At the SCAN+rVV10 level, Ti2CN4 (P-3m1) shows an enthalpy of formation of -1.12 eV/atom. At the PBEsol+DMFT level, Ba2TiTaO6 (Fm-3m) shows a largest long-lived d-shell local moment in the paramagnetic state of 0.382 μB and a maximum short-time (τ = 0) d-shell moment of 1.308 μB. According to r2SCAN+rVV10, MgPt3O8 (R-3m) has an absorption cross section per unit volume of a small sphere in water from 400 to 700 nm of 5.6 μm²/μm³ and an absorption cross section per unit volume of a small sphere in water from 700 to 1350 nm of 6.6 μm²/μm³. According to OFR2, V2NbTa2C5 (R-3m) has an electronic density of states near the Fermi level (within about 0.4 eV) of 0.430 states/eV per atom. According to CHGNet 0.3.0 (machine-learned potential), CuSnF6 (P-1) (-4.5% uniaxial strain along [010]) has a lowest zone-center optical phonon frequency (negative if imaginary) of 78.59 cm^-1. At the r2SCAN+U level, Ni3Cr2O8 (C2221) shows an effective density of states for holes at T = 300 K of 1.7e+20 per cm³, an energy offset ΔE to the next same-spin valence band of 0.10 eV and an energy spacing ΔE between the α- and β-spin valence-band tops of 1.26 eV. At the r2SCAN level, neutral antisite Ca on the Hf sublattice (CaHf) in CaHfCu4Al2 (P-6m2) (32-atom cell) shows an electronic density of states near the Fermi level (within about 0.4 eV) of 0.427 states/eV per atom. At the r2SCAN+rVV10 level, C9H10N2 (P21) shows a mean Bader charge on carbon atoms of 0.14 e, a mean Bader charge on hydrogen atoms of 0.15 e and a mean Bader charge on nitrogen atoms of -1.34 e. According to r2SCAN+rVV10 and r2SCAN, AlAsO3 (aluminum arsenite) (R-3) has an averaged LO-phonon energy E_LO of 94 meV. According to r2SCAN, MgVO(AsO4) (P212121) has a distance to the convex hull of 167 meV per atom, a cohesive energy per atom of 5.07 eV/atom and a mass per unit volume of 3.77 g cm⁻³. At the r2SCAN+U level, Ca2TiMoO6 (P-1) shows a Ca RMS displacement per axis at 0 K of 0.049 Å, a Ti RMS displacement per axis at 0 K of 0.039 Å, a Mo RMS displacement per axis at 0 K of 0.030 Å and an O RMS displacement per axis at 0 K of 0.056 Å. At the r2SCAN level, Pd3InP (P1) shows a stiffness coefficient c24 of -1.5 GPa, a stiffness coefficient c25 of 14.2 GPa, a stiffness coefficient c26 of -4.2 GPa, a stiffness coefficient c34 of 11.1 GPa, a stiffness coefficient c35 of 3.6 GPa and a stiffness coefficient c36 of 7.2 GPa. According to HSE06, NaCaTlSn (F-43m) has a theoretical band-gap energy of 0.36 eV. At the r2SCAN+SOC level, K4Ta2O7 (C2/m) shows a r2SCAN gap with SOC of 4.41 eV. According to r2SCAN+rVV10, Fm-3m CaO(100) on R-3m RbTmO2(10-11), fit 2 has an ideal work of separation (W_sep) of 0.377 J/m^2, a shortest nearest-neighbour distance across the interface of 2.48 Å and an interface dipole Δ of 2.44 eV. According to r2SCAN, Ca2Ni6SiC (R-3m) has an enthalpy of formation of -0.30 eV/atom.